Simulation summary

Sr6CaZr(BO3)6 (R-3), vacancy on the O sublattice, site (0.01, 0.26, 0.19), multiplicity 18, Wyckoff letter f by HSE06 hybrid DFT -> (0/2+) level relative to the valence band maximum 3.97 eV, (0/2+) level's depth below the conduction band minimum 2.11 eV, (-/0) level relative to the valence band maximum 5.52 eV, (-/0) level's depth below the conduction band minimum 0.56 eV
Ti16Ge8O47Te (P1) by HSE06 hybrid DFT -> calculated energy gap including spin-orbit interaction 3.23 eV, mass density 2.59 g/cm3, formation energy with respect to competing phases 67 meV atom⁻¹
Cu2SnGeO6 (Pmm2) by TM (remark: doubtful: it includes the strain energy of another functional's geometry) -> energy of mixing ΔE_mix (reference states: CuGeO3 and CuSnO3, both in space group Pmma) 64.20 meV atom⁻¹
ordered Ga0.25Al0.75N (Pm), holes in the valence band by r2SCAN + SOC -> Seebeck coefficient (1e+18 cm⁻³ doping, 600 K) 750 μV K⁻¹, Seebeck coefficient (1e+19 cm⁻³ doping, 600 K) 552 μV K⁻¹, Seebeck coefficient (1e+20 cm⁻³ doping, 600 K) 356 μV K⁻¹, Seebeck coefficient (1e+21 cm⁻³ doping, 600 K) 177 μV K⁻¹
Ti6NiAl (Pm-3), -0.5% biaxial strain in the (001) plane by HSE06 hybrid DFT -> calculated band gap 0.00 eV
Fe2As2O7·2H2O (P2_1/c) by r2SCAN+U -> electron DOS mass mde 0.46 m₀, effective conduction band density of states (300 K) 7.9e+18 cm^-3, energy separation to the next conduction band of the same spin 0.57 eV, density of states effective mass of holes 22 m₀, valence band effective density of states Nv at 300 K 2.6e+21 cm^-3, spacing between the uppermost valence band and the next one of like spin 0.00 eV
rhodium monosilicide (P2_1/c) by r2SCAN0 -> formation enthalpy -1.12 eV per atom [expt.: RhSi (P213): formation enthalpy = -122.17 kJ/mol]
amorphous SrTiO3, S-for-O substitution by HSE06 hybrid DFT (remark: this method missed its lab check; a learned potential made the glass) -> σ[ε_vert(+1→0) − E_VBM] over sites 0.39 eV, σ[ε_vert(0→+1) − E_VBM] over sites 0.23 eV, σ[ε_vert(-1→0) − E_VBM] over sites 0.18 eV